alpha-gallium(III) oxide was studied in LDA, where its unit cell volume (hexagonal axes) equals 286.8 Å³, its number of atoms in the cell equals 30 and its volume per atom equals 9.559 Å³.
PtPdHf<sub>2</sub>GeSi in Pmm2 was studied in PET-OMat-S (machine-learned potential), where its unit cell volume equals 114.5 Å³ and its number of formula units Z equals 1.
Ru<sub>2</sub>LaAlGe<sub>2</sub> in P4mm was studied in PET-OMat-S (machine-learned potential), where its unit cell volume (6 atoms) equals 118.2 Å³ and its volume per atom equals 19.70 Å³.
Within r2SCAN, SnIn<sub>2</sub>Ca in P4/mmm is found to have a unit cell volume of 104.3 Å³ and a number of formula units Z of 1.
SnSi<sub>3</sub> in P3m1 was studied in LDA, where its unit cell volume equals 90.25 Å³ and its number of formula units Z equals 1.
Within r2SCAN+rVV10, NiPdGeSi in P2<sub>1</sub>/m is found to have a unit cell volume of 111.7 Å³ and a number of formula units Z of 2.
GaBN<sub>2</sub> in P-4m2 was studied in PBEsol+D3, where its unit cell volume equals 33.99 Å³, its number of formula units Z equals 1 and its volume per atom equals 8.498 Å³.
iron(III) oxide in C2/m was studied in r2SCAN+U+rVV10, where its unit cell volume (10 atoms) equals 105.7 Å³.
Within HSE03, Al<sub>6</sub>CuRu in Fm-3m is found to have a unit cell volume of 461.5 Å³ and a number of formula units Z of 4.
Within BLYP, lead metastannate in C2/m is found to have a unit cell volume (Z = 4) of 332.5 Å³.
Sn<sub>2</sub>PdAg<sub>3</sub>Zr<sub>2</sub> in Pn-3m was studied in PBEsol, where its unit cell volume equals 298.7 Å³ and its number of atoms in the cell equals 16.
Al<sub>2</sub>CTe in I-42d was studied in PET-OMat-S (machine-learned potential), where its unit cell volume equals 302.8 Å³, its number of atoms in the cell equals 16 and its volume per atom equals 18.92 Å³.
AgMg<sub>9</sub>Si<sub>5</sub> in I-4 was studied in r2SCAN, where its unit cell volume equals 627.9 Å³ and its number of atoms in the cell equals 30.
Within MACE-MPA-0 (machine-learned potential), Zn<sub>2</sub>HgMgTe<sub>4</sub> in P-4m2 is found to have a unit cell volume of 262.0 Å³ and a number of atoms in the cell of 8.
Within PBEsol, Zr<sub>6</sub>SiSb<sub>2</sub> in P-62m is found to have a unit cell volume (9 atoms) of 189.8 Å³.
Within PET-MAD-S 1.6 (machine-learned potential), γ-cuprous bromide is found to have a unit cell volume of 180.1 Å³ and a number of formula units Z of 4.